Simulation summary

* AgZn3 (Imm2): r2SCAN principal component of the electric field gradient at the silver site -1.53 ×10²¹ V/m², quadrupole asymmetry parameter for silver 0.31
* Bi2GeO5 (Cmc21), Bi 4f core level, reference: bismuth, in space group 166: r2SCAN binding energy relative to the valence band maximum 157.09 eV, ΔBE 0.09 eV, initial-state term of the binding energy shift ΔE_B -1.26 eV, screening contribution to ΔE_B 1.35 eV
* ZnNiPdO4 (P2/m, #10): r2SCAN+U mean atomic volume 10.9 Å³ per atom
* Ca3Ta3WN8 (R-3m, #166), chlorine replacing nitrogen (6-fold site), 1/16 substitution: HSE06 (remark: doubtful: the average over energy may be far from the value at the Fermi level itself, and can even change the other way) N(E) within ~0.4 eV of E_F 0.307 states/eV per atom
* La3Hg3Bi4 (I-43d), on the lattice of La3Au3Bi4: r2SCAN theoretical E_gap 0.00 eV
* BaIr6Al12 (R-3m): r2SCAN Fermi-level DOS including spin-orbit effects 0.29 per eV per atom
* IrC (P63/mmc): PBEsol min. optical phonon freq. at Γ (imag. as negative) -885.8 cm⁻¹
* KMgRuCl6 (P312, #149): r2SCAN+rVV10 principal component of the electric field gradient at the potassium site -1.33 ×10²¹ V/m², quadrupole asymmetry parameter for potassium 0.02, K NQCC (absolute value) 1.94 MHz, K NQR frequency ν_NQR (highest line) 0.968 MHz, principal component of the electric field gradient at the magnesium site 0.23 ×10²¹ V/m², quadrupole asymmetry parameter for magnesium 0.55
* CoTi4(PO4)6 (R-3, #148): r2SCAN+U CBM effective mass 26.00 m₀
* KReF8 (P4/nmm): r2SCAN E_form -2.47 eV per atom
* Pd5AuCu2 (I4/mmm), neutral N interstitial, 32-atom cell: HSE06 N(E) within ~0.4 eV of E_F 0.546 states/eV per atom
* MgZrF6 (P312, #149): HSE06+D3 HSE06 Raman shift of the most intense line 586 cm⁻¹, HSE06 Raman efficiency of the most intense line above 50 cm⁻¹ 18.8 10⁻⁹ per cm and steradian, sum of HSE06 scattering efficiencies of all Raman peaks above 50 cm⁻¹ excluding longitudinal optical phonons 42.4 10⁻⁹ per cm and steradian, area of the most intense Raman band as a percentage of the total spectral area (HSE06) 44 %, highest Γ-point phonon frequency without LO–TO splitting (HSE06) 586 cm⁻¹
* Ca9Ga10Nb2Si6O42 (P1, #1): r2SCAN shifted to the HSE06 gap theoretical blueshift of the absorption onset from the bandgap 0.02 eV, photon energy at which the direct absorption coefficient reaches 10 μm⁻¹ 5.65 eV, α_dir(589 nm) 0.00 per μm, maximum theoretical PV efficiency for a 0.5-micrometer-thick absorber (direct absorption only) 17.0 %
* HfGe3O8 (C2/m, #12): r2SCAN min. optical phonon freq. at Γ (imag. as negative) 79.24 cm⁻¹, isotropic average of the lattice thermal conductivity tensor at 300 K 12.16 W/(m·K), κ_l,avg (300 K, no isotope scattering) 12.37 W/(m·K)
* V3(PO4)4 (P21/c): HSE06 theoretical E_gap 2.50 eV
* V0.25Ga1.75O3 (R-3c), random alloy: HSE06 theoretical E_gap 3.08 eV
* MnMoTeO6 (P21212): r2SCAN+U+rVV10 CBM effective mass 1.60 m₀
* NiRh3Zn4 (P4/mmm, #123): r2SCAN interband contribution to ε_2 at 0.5 eV 57, interband contribution to ε_2 at 0.75 eV 29, interband contribution to ε_2 at 1 eV 21, interband contribution to ε_2 at 1.25 eV 17, interband contribution to ε_2 at 1.5 eV 15, interband contribution to ε_2 at 2 eV 15
* Fm-3m RbI(100) on R-3m RbTmO2(0001), fit 3: r2SCAN+rVV10 work per unit area to separate the interface into two free surfaces 0.112 J m-2, shortest distance across the interface 3.94 Å, potential step due to the interface dipole 0.0298 eV
* KH4F5 (I41/a), K vacancy: r2SCAN with HSE06 band edges (remark: further charges may be stable) E_ZPL (electron capture, initial charge 0) 6.00 eV, lattice relaxation energy for electron capture by the 0 charge state 3.64 eV, photoluminescence peak energy for radiative recombination of a conduction-band electron with the defect in charge state 0 2.36 eV, full width at half maximum of the emission band at 300 K for electron capture at charge 0 1.76 eV
* Gd2PIBr (P3m1, #156): r2SCAN+rVV10 E_form -1.86 eV per atom
* CdCN2 (R-3m, #166), cadmium interstitial: HSE06 (remark: further charges may be stable) (2+/0) transition level above the valence band 1.17 eV, (2+/0) transition level below the conduction band 2.46 eV
* CuVO4 (C2/c, #15), (1 1 0) surface plane, on: cation: r2SCAN+U adsorption energy E_ads of H2O on a surface metal or metalloid cation -0.55 eV
* RbCo2As2 (I4/mmm, #139): r2SCAN unscreened Drude plasma energy 3.08 eV, lowest principal unscreened plasma frequency 1.37 eV, lowest plasmon excitation energy 11.07 eV, plasmonic figure of merit −ε′/ε″ at 633 nm 0.13, α_s (opaque sample) 59 %, visible light transmission (VLT) through a 10 nm film 43 %